{"compound": "ZrNb2C2", "space_group": "R-3m", "method": "MACE-MPA-0 (machine-learned potential)", "unit-cell volume (hexagonal axes) [Å³]": 204.7, "number of formula units Z": 3, "volume per atom [Å³]": 13.65}
{"compound": "cubic Nb₆AlIn", "space_group": "Pm-3", "method": "PW91", "cell volume V [Å³]": 145.6, "number of formula units Z": 1, "volume per atom [Å³]": 18.20}
{"compound": "Zn3V2O8", "space_group": "R-3m", "method": "r2SCAN", "unit-cell volume (hexagonal axes, Z = 3) [Å³]": 430.1}
{"compound": "wurtzite GaP", "space_group": "P63mc", "method": "PBE", "unit cell volume [Å³]": 83.44, "number of atoms in the cell": 4}